{"formula": "Sc3InSe6", "sg": "C2/c", "xc": "r²SCAN+rVV10", "volume of the unit cell [Å³]": 2906, "number of atoms in the cell": 120, "volume per atom [Å³]": 24.22}
{"formula": "La₂YAlN", "sg": "P4/mmm", "xc": "DFT (PBEsol)", "cell volume V [Å³]": 120.5, "number of formula units Z": 1}
{"formula": "Ca₃Y", "sg": "P4/mmm", "xc": "DFT (r2SCAN)", "volume of the unit cell [Å³]": 161.6, "number of formula units Z": 1}
{"formula": "Na₂CdNiCl₆", "sg": "R3", "xc": "r²SCAN+U", "unit cell volume (hexagonal axes, Z = 3) [Å³]": 676.8}
{"formula": "HfNiRhIn", "sg": "F4̄3m", "xc": "DFT (r2SCAN)", "cell volume [Å³]": 256.8, "number of formula units Z": 4}
{"formula": "Ti₂GaAl", "sg": "Cmmm", "xc": "DFT-LDA", "unit cell volume [Å³]": 120.0, "number of formula units Z": 2}
{"formula": "alpha-Sn", "sg": "Fd3̄m", "xc": "DFT (PBE)", "unit-cell volume [Å³]": 298.0, "number of atoms in the cell": 8}
{"formula": "Cd₃Cr₄O₆F₆", "sg": "I4̄3m", "xc": "PBE+U", "unit-cell volume [Å³]": 695.0, "number of formula units Z": 2}
{"formula": "CrMoN₂", "sg": "P3m1", "xc": "DFT (PBE)", "remark": "doubtful", "cell volume (Z = 2) [Å³]": 73.23, "volume per atom [Å³]": 9.153}
{"formula": "Li₃Y₃Pd₂PtSi₃", "sg": "Imm2", "xc": "DFT (PBEsol)", "unit cell volume [Å³]": 389.3, "number of formula units Z": 2}
{"formula": "HfTiTe₄", "sg": "P2/m", "xc": "rVV10", "cell volume [Å³]": 178.0, "number of formula units Z": 1, "volume per atom [Å³]": 29.66}
{"formula": "CoNiCuAl₃", "sg": "P4mm", "xc": "PET-OMat-S (machine-learned potential)", "cell volume V [Å³]": 73.70, "number of atoms in the cell": 6, "volume per atom [Å³]": 12.28}